We ran r2SCAN+rVV10 on amorphous As39Se52Te9 (remark: a learned potential made the glass; its conductivities tend to be high) and found that its minimum thermal conductivity at room temperature (Cahill-Pohl model) is 0.27 W/m-K, its Cahill minimum lattice thermal conductivity κ_min at high temperature is 0.27 W/m-K, its longitudinal elastic wave speed is 2.24 km/s and its transverse sound velocity is 1.19 km/s. When hexagonal ZnKSeF [P6_3mc] is calculated with DFT-HSE06, the theoretical VBM–CBM gap is 3.16 eV. We ran DFT-r2SCAN on monoclinic SnNiLa2N [P2_1/m] and found that its ε_2^inter(3 eV) is 9.9 and its ε_2^inter(5 eV) is 8.6. We ran DFT-r2SCAN on Zr3Al4C6 [R-3m] and found that its rigidity modulus is 143 GPa, its elastic modulus is 346 GPa, its Poisson ratio is 0.21, its mass density is 4.76 g/cc, its modulus of hydrostatic compression is 199 GPa and its Ranganathan–Ostoja-Starzewski anisotropy index is 0.03. When triclinic TeSe [P1] is calculated with HSE06+SOC, the σ/τ (undoped, 600 K) is 0.0012 ×10¹⁸ per Ω m s and the σ/τ (undoped, 900 K) is 0.043 ×10¹⁸ per Ω m s. We ran r2SCAN+rVV10 with HSE06 band edges on substitutional Sn on the In site in orthorhombic InBa2SbSe5 [Cmc2_1] (remark: further charges may be stable; By its imaginary polar vibration the perfect crystal would distort at 0 K, and these numbers are for the undistorted form) and found that its ZPL position for hole capture by a center of charge -1 is 1.06 eV, its Franck–Condon relaxation energy on hole trapping by the -1 charge state is 0.50 eV, its ⟨ħω⟩ (h⁺ capture, initial q = -1) is 15 meV, its Huang–Rhys factor (lower bound) for hole capture in the -1 charge state is 32.4, its classical energy barrier for hole capture by multiphonon emission at charge -1 is 0.15 eV and its luminescence band maximum for radiative capture of a hole by the defect with charge -1 is 0.55 eV. When the (100) face of tetragonal Ru2MgGe2 [I4/mmm] (d_slab = 4.2 Å) is calculated with DFT-HSE06 (remark: doubtful: it includes the strain energy of another functional's geometry), the E_surf is 1.81 J/m^2. We ran r2SCAN+U on rhombohedral Cr3Zn2MgO8 [R-3m] and found that its ε_2^inter(0.5 eV) is 10, its ε_2^inter(0.75 eV) is 2.0, its ε_2^inter(1 eV) is 0.91, its ε_2^inter(1.25 eV) is 1.1, its ε_2^inter(1.5 eV) is 0.51 and its ε_2^inter(2 eV) is 0.41.